DFT results

crystal  space group  system  functional  n_film(193 nm)  k (film, λ = 193 nm)
Pb3MoO6  Pnma, orthorhombic  gap: G0W0, wavelength: 193, period: 100, width: 30, height: 150  r2SCAN with the gap of G₀W₀@r2SCAN, with independent particles  2.68  0.98